Computed values

When Na2Sn(PO4)2 [P-3] is calculated with r2SCAN, the me* is 0.64 mₑ.
We ran r2SCAN+rVV10 on Sr3Rh [Cmcm, orthorhombic] and found that its C11 is 50.3 GPa, its C12 is 16.3 GPa, its C13 is 17.3 GPa, its C22 is 29.0 GPa, its C23 is 10.2 GPa and its C33 is 32.1 GPa.
We ran r2SCAN+rVV10 with HSE06 band edges on Li2Te(110) (Fm-3m) covered by CuS2(110) (Pa-3), coincidence cell 2 (remark: this method failed a lab check: a barrier's change between two metals on one substrate) and found that its φBn is 1.91 eV and its φBp is 1.01 eV.
We ran r2SCAN+U+rVV10 on RbCu2MnCl8 [P-1] and found that its E_form is -1.1 eV atom⁻¹.
When Cs3ZnSn4 [Pmmn, orthorhombic] is calculated with r2SCAN, the average Bader charge of Cs is 0.71 e, the average Bader charge of Zn is -0.17 e and the average Bader charge of Sn is -0.49 e.
We ran r2SCAN with HSE06 band edges on the V3Si/Si(100) interface, with Zn segregation (remark: this method failed its lab check) and found that its φBn is 0.52 eV and its φBp is 0.60 eV.
When NbRh2Al3 [P4/mmm, tetragonal] (-1% biaxial strain in the (001) plane) is calculated with PET-OMat-S (machine-learned potential), the lowest ω_opt(Γ) (< 0 if imaginary) is 107.6 1/cm.
When CuTa4Se8 [P6_3/mmc, hexagonal] is calculated with r2SCAN, the imaginary part of the interband dielectric function at 0.5 eV is 29, the imaginary part of the interband dielectric function at 0.75 eV is 13, the imaginary part of the interband dielectric function at 1 eV is 7.7, the imaginary part of the interband dielectric function at 1.25 eV is 4.2, the imaginary part of the interband dielectric function at 1.5 eV is 2.6 and the imaginary part of the interband dielectric function at 2 eV is 3.6.